Calculated properties

tetragonal Rb2TiBr4F2 [I4/mmm] by r2SCAN+rVV10 shifted to the HSE06 gap -> refractive index in the long-wavelength limit 1.83, high-frequency relative permittivity 3.36, refractive index at 589 nm 1.92, Δn (long-wavelength limit) 0.202, 589 nm birefringence 0.295, direct absorption onset at α = 1 μm⁻¹ 2.98 eV
cubic Mn2Sc2O7 [Fd-3m] by PBEsol+U -> highest polar longitudinal optical phonon frequency 727 cm-1
orthorhombic TiTa2B4 [Immm] by r2SCAN meta-GGA -> resistivity × MFP, worst axis 19.3 ×10⁻¹⁶ Ω m²
triclinic C22H16N6O10Zn [P-1] by HSE06 hybrid DFT -> computed lowest direct bandgap 3.32 eV, computed Eg (with SOC) 3.22 eV
orthorhombic YNi2Ga3 [Cmcm] by r2SCAN meta-GGA -> reflectivity at 450 nm 48 %, reflectivity at 550 nm 47 %, reflectivity at 633 nm 50 %, reflectivity at 650 nm 51 %
orthorhombic beryllium silicon nitride [Pna21] by r2SCAN+rVV10 -> density 3.25 g/cm^3, formation energy with respect to competing phases -150 meV atom⁻¹, cohesive energy per atom 6.03 eV atom⁻¹; vs measured: density 3.24 g/cm³ (298 K, X-ray)
monoclinic LaRhCd3 [P21/m] by r2SCAN meta-GGA -> density 8.50 g/cm^3, formation energy with respect to competing phases 27 meV atom⁻¹, cohesive energy per atom 2.96 eV atom⁻¹, density of states at the Fermi energy 0.39 per eV per atom
monoclinic Ti4Co2LiIn4 [P2/m] by r2SCAN meta-GGA -> density 6.667 g/cm^3, mean nearest-neighbour (NN) spacing 2.549 Å, cell length a 7.351 Å, b lattice parameter 3.072 Å, c 8.556 Å, β (conventional cell) 91.18 degrees
Hf4Co3Rh [R-3m] by r2SCAN meta-GGA -> Drude plasma frequency 3.68 eV, RMS Fermi velocity 4.61 ×10⁵ m/s, resistivity–mean free path product (ρλ) 17.7 ×10⁻¹⁶ Ω m², minimum plasma frequency 3.61 eV, maximum Drude plasma frequency 3.81 eV, best-axis ρλ 16.4 ×10⁻¹⁶ Ω m²
BaFe2P2 [I4/mmm], (001) surface, ending in half a plane of Ba over P by r2SCAN meta-GGA -> mean in-plane tensile surface stress 0.6 N/m
BaMgGa2Al2 [P-3m1] by r2SCAN meta-GGA -> mean Bader charge on barium atoms 1.15 e, mean Bader charge on magnesium atoms 1.51 e, mean Bader charge on gallium atoms -1.66 e, mean Bader charge on aluminum atoms 0.33 e
trigonal Zn5HgSe3Te3 [P3m1], at 1 GPa by HSE06 hybrid DFT -> computed Eg 1.3 eV
tetragonal Co2PtNi [P4/mmm], -2.4% biaxial strain in the (001) plane, other dimensions held by GGA-PBEsol -> mean nearest-neighbour (NN) spacing 2.470 Å, distance from platinum to the closest atom in its first coordination shell 2.470 Å, longest Pt bond length in the first coordination shell 2.527 Å
ZnRh3 [I4/mmm] by DFT-LDA -> average DOS within approximately ±0.2 eV of the Fermi level 0.695 states/eV per atom, average vF 3.534 10⁵ m/s
trigonal Ba3Ho2WO9 [P-3m1] by r2SCAN meta-GGA -> EFG Vzz (W) 2.88 ×10²¹ V/m², asymmetry parameter η of the W EFG tensor 0.00
CoNiTe2O2 [P4mm], +1.2% biaxial strain in the (001) plane by LDA+U -> magnetization M 0.7 μ_B/atom
Sr2MgAu [R3m] by r2SCAN meta-GGA -> energy above the convex hull 63 meV atom⁻¹, cohesive energy per atom 2.60 eV atom⁻¹, density 4.39 g/cm^3, formation energy with SOC -0.431 eV atom⁻¹
MnCoAl2 [I4/mmm] by r2SCAN meta-GGA -> mean Bader charge on manganese atoms -0.70 e, mean Bader charge on cobalt atoms -2.14 e, mean Bader charge on aluminum atoms 1.42 e
Ca5Au3 [I4/mcm], (101) surface, ending in Ca over Ca and Au and, on the other side, ending in Ca over Au by r2SCAN meta-GGA -> avg. surface energy γs 0.68 J m-2, mean direction-averaged surface stress (tensile positive) 0.8 N/m
wurtzite zinc monoxide, neutral missing O atom (V_O), neutral charge state by r2SCAN meta-GGA (remark: this method missed its lab check) -> E_f (μ = 1/2 E(O2), free molecule) 4.07 eV
tetragonal ZrTi2Ta [P4/mmm] by r2SCAN meta-GGA -> reflectivity at 450 nm 46 %, reflectivity at 550 nm 46 %, reflectivity at 633 nm 51 %, reflectivity at 650 nm 53 %
tetragonal Ta3Tl [P4/mmm], at 3 GPa by r2SCAN meta-GGA -> lowest optical-branch frequency at the BZ center (negative for an imaginary mode) 111.5 cm-1
monoclinic Zn2As3Br [C2/c] by DFT-LDA -> mean atomic volume 21 Å^3/atom
monoclinic LiNb3O8 (lithium triniobate) [Cm], at 300 K by r2SCAN meta-GGA -> median vg of heat-carrying phonons along the κ_max direction 2.8 km s⁻¹, median lifetime of the phonons responsible for heat conduction along the easiest heat-flow direction 3.8 ps